DFT results

Compound & Space group & Theory & Result \\
\hline
ordered Sn0.6Ge0.1Si0.3 & Cm, No. 8 & r²SCAN & unit-cell volume 576.6 Å³; number of atoms in the cell 20; volume per atom 28.83 Å³ \\
Pd9In2Sn & P-3m1, No. 164 & PET-OMat-S (machine-learned potential) & unit-cell volume (Z = 1) 197.5 Å³ \\